First-principles data

| compound | space group | method | result | expt. |
|---|---|---|---|---|
| monoclinic Y4GaAsSe2 | No. 10 | r²SCAN | modulus of the arsenic nuclear quadrupole coupling e²Qq/h 15.6 MHz; maximum arsenic nuclear quadrupole resonance (NQR) frequency 7.91 MHz | - |
| jadeite (NaAlSi2O6) | - | r²SCAN | density 3.34 g/cm^3; decomposition energy ΔEd (compound minus competing phases) -6 meV atom⁻¹; E_coh 6.11 eV atom⁻¹ | density = 3.3 g/cm³ (jadeite, specific gravity) |
| tetragonal rubidium yttrium selenide RbYSe4 | No. 125 | r2SCAN+rVV10 | conduction-band density-of-states effective mass 2.2 m_0; NC (300 K) 8e+19 cm⁻³; E_CB2 − E_CB1 0.26 eV; hole effective mass 0.46 m_0; hole density-of-states effective mass 1.1 m_0; effective density of states for holes at T = 300 K 2.8e+19 cm⁻³ | - |
| orthorhombic intermetallic Zr2Al | No. 63 | r²SCAN | unscreened plasma energy of the conduction electrons 3.40 eV; lowest bare plasma energy over all polarisations 2.79 eV; lowest volume plasmon energy Ep 15.91 eV; Q_LSP (−ε′/ε″) at 633 nm 0.05; total solar absorptance of an opaque surface 40 %; T_lum (film thickness 10 nm) 20 % | - |